Calculated properties

With SOGGA11, we obtain for Cd6S2SeTe3 (P3m1) a unit cell volume of 404.4 Å³ and a number of atoms in the cell of 12.

With hybrid DFT (HSE06), we obtain for SrCa2LaNi (#123) a unit-cell volume of 184.7 Å³ and a number of formula units Z of 1.

With HSE12s, we obtain for CuAu-type NbIr a unit cell volume of 31.10 Å³ and a number of formula units Z of 1.

With DFT-LDA, we obtain for WZ InP a volume of the conventional unit cell of 100.4 Å³, a number of formula units Z of 2 and a volume per atom of 25.10 Å³.

Calculations on Ge5SiN8 (#166) with DFT (r2SCAN) yield a cell volume V (hexagonal axes, 42 atoms) of 404.8 Å³ and a volume per atom of 9.639 Å³.

Calculations on NdCuO3 (#167) with r2SCAN+U yield a unit cell volume (hexagonal axes) of 336.3 Å³ and a number of formula units Z of 6.

Calculations on CeRuH4 (#63) with DFT (r2SCAN) yield a conventional cell volume of 239.8 Å³, a number of formula units Z of 4 and a volume per atom of 9.990 Å³.

With r2SCAN+rVV10, we obtain for ZnSb2 (#98) a cell volume V (Z = 4) of 327.1 Å³.